Ca5O4(OH)2 (P-3m1)
functional: r²SCAN+rVV10
average volume per atom: 12.6 Å³ per atom

Ti3RhMnCo (I4/mmm)
functional: LDA
remark: doubtful: it includes the strain energy of another functional's geometry
E_mix (ref. Ti3RhCo2 and Ti3RhMn2, both P4/mmm): -16.73 meV/atom

Li2CaMnCl8 (P-1)
functional: HSE06
computed band-gap energy: 1.62 eV

SrSn(010) [Cmcm] deposited on nickel antimonide (0001) [P63/mmc]
functional: r²SCAN+rVV10
minimum atom–atom distance between film and substrate: 2.51 angstrom
work function difference (SrSn minus NiSb): -2.48 eV

Pb6S2Se3Te (C2/m)
functional: PBEsol
ΔE_f: -0.50 eV atom⁻¹

silver metagermanate (011) [P212121] deposited on boron nitride (110) [F-43m]
functional: r²SCAN+rVV10
separation work: 1.31 J m⁻²
minimum atom–atom distance between film and substrate: 1.51 angstrom
interface dipole (ID): -2.53 eV

MoAlB MAB phase
functional: r²SCAN
Mo 4d partial density of states at the Fermi level per eV per Mo atom: 0.52
Al 3p partial density of states at the Fermi level per eV per Al atom: 0.065
B 2p partial density of states at the Fermi level per eV per B atom: 0.041

barium fluoride (110) [Fm-3m] deposited on cuprous chromite (1-102) [R-3m]
functional: r²SCAN+rVV10
separation work: 0.936 J m⁻²
minimum atom–atom distance between film and substrate: 1.96 angstrom
interface dipole (ID): -0.905 eV

Ca2MoO4F (C2/m)
functional: r²SCAN+U
average on-site plus induced spin moment μ_s per Mo: 1 μB

Sc2CoGe3 (Cm)
functional: r²SCAN
450 nm reflectance: 50 %
550 nm reflectance: 53 %
633 nm reflectance: 57 %
650 nm reflectance: 57 %

Li2Mg2InGaO6 (C2)
functional: r²SCAN
lowest zone-centre optic mode frequency (negative when imaginary): 165.4 cm⁻¹

Ba2Pd2Bi (Immm)
functional: r²SCAN+rVV10
real dielectric function ε_1(633 nm): 6.0
ε_2 at 633 nm: 13